Computed values

Fe$_3$V$_2$Sb(PO$_4$)$_6$ in R3 by r²SCAN+U => electrons per atom (filled shells, Sb 5p) 1.1, band centre from the valence band top (filled shells, Sb 5p) -9.24 eV, electrons per atom (filled shells, P 3p) 1.0, band centre from the valence band top (filled shells, P 3p) -7.30 eV, electrons per atom (filled shells, O 2p) 5.0, band centre from the valence band top (filled shells, O 2p) -5.11 eV
Ba$_2$Zn$_3$Al$_4$Ge in P-4m2 by r2SCAN => interband ε2 (3 eV) 16, interband ε2 (5 eV) 5.5
CuAu-ordered Ga2AsP in P-4m2, Mn on Ga's site, in the growth that favours it most by r²SCAN with HSE06 band edges => formation energy with Fermi level at valence band top (charge -2) 3.74 eV
ZnNi$_9$O$_{10}$ in P-1 by r²SCAN+U => hole mass (along b) 0.90 m_e
Bi2Te2O5(TeO3)2 in P21/c, Bi vacancy, site 4e at 0.14 0.12 0.08 by HSE06 => transition level above valence band (+3/+2) 0.32 eV, transition level below conduction band (+3/+2) 3.75 eV, transition level above valence band (+2/+1) 0.82 eV, transition level below conduction band (+2/+1) 3.24 eV, transition level above valence band (+1/-1) 1.19 eV, transition level below conduction band (+1/-1) 2.88 eV
NaH$_2$PO$_4$·2H$_2$O in P2$_1$2$_1$2$_1$ by r²SCAN shifted to the HSE06 gap => refractive index at long wavelengths 1.47, electronic permittivity 2.16, refractive index at 589 nm 1.48, birefringence at long wavelengths 0.044, birefringence at 589 nm 0.045, Abbe number 86; vs observed: refractive index 1.4629 (single value)
BaCa$_3$Ni$_2$ in C2/m by r²SCAN+rVV10 => volume 32 Å³/atom
NbB(010) (Cmcm) on top of PtS(101) (P4$_2$/mmc) by r²SCAN+rVV10 with HSE06 band edges (remark: this method failed a lab check: a barrier's change between two metals on one substrate) => electron barrier 0.95 eV, hole barrier 0.62 eV
Rb$_2$NbSeCl$_5$ in I4mm, at 4 GPa by PBEsol (remark: doubtful) => mean electronic relative permittivity 4.778, long-wavelength refractive index (mean over directions) 2.186
InSe(0001) (P6$_3$/mmc)/Y$_2$O$_3$(110) (Ia-3) stack by r²SCAN+rVV10 with HSE06 band edges => valence offset (film less substrate) 0.73 eV, conduction offset (film less substrate) -3.82 eV
SrRhGa$_2$ in R-3m by r2SCAN => permittivity at 633 nm (ε1) -3.7, permittivity at 633 nm (ε2) 8.1
La$_3$IrPd in C2/m by r2SCAN => width of hyperbolic range 0.00 eV, mean interband ε2 from 800 to 2500 nm 34